1. dinickel silicide (Ni$_2$Si) (space group Fm$\bar{3}$m): PBEsol+DMFT γ 6.744 mJ/(mol K²)
2. InRh (space group R$\bar{3}$m): PBEsol+DMFT γ 4.384 mJ/(mol K²)
3. La2CeNpN4 (space group P2/m): r2SCAN E$_{hull}$ 0.0 meV/atom, cohesive energy (E$_{coh}$) 6.02 eV/atom, electronic DOS g(E$_F$) 0.48 per eV per atom, Sommerfeld constant without mass enhancement 9.04 mJ/(mol K²), density 8.72 g/cc, DFT+SOC formation energy -1.601 eV/atom
4. Cr3Si-type PtTi$_3$: r2SCAN C$_V$ at 50 K 23.2 J/(mol K), C$_V$ at 100 K 59.2 J/(mol K), C$_V$ at 200 K 85.6 J/(mol K), C$_V$ at 298 K 93.2 J/(mol K), C$_V$ at 600 K 98.0 J/(mol K), C$_V$ at 1000 K 99.2 J/(mol K)
5. CoCuIn$_2$Ni$_2$ (space group P3m1), (0001) plane strained biaxially by -3%: PBEsol+DMFT γ 16.602 mJ/(mol K²)
6. Cu$_6$LuN$_8$ (space group Fm$\bar{3}$m): PBEsol+DMFT γ 33.62 mJ/(mol K²)
7. Cr$_2$SSe$_3$ (space group P3m1): r2SCAN+rVV10 S$_{vib}$(50 K) 13.8 J/(mol K), S$_{vib}$(100 K) 51.0 J/(mol K), S$_{vib}$(200 K) 121.2 J/(mol K), S$_{vib}$(298 K) 173.4 J/(mol K), S$_{vib}$(600 K) 272.4 J/(mol K), S$_{vib}$(1000 K) 348.0 J/(mol K)
8. FHPu (space group P4/nmm): r2SCAN E$_{hull}$ 68 meV/atom, cohesive energy (E$_{coh}$) 4.27 eV/atom, electronic DOS g(E$_F$) 0.53 per eV per atom, Sommerfeld constant without mass enhancement 3.72 mJ/(mol K²), density 9.99 g/cc, DFT+SOC formation energy -2.063 eV/atom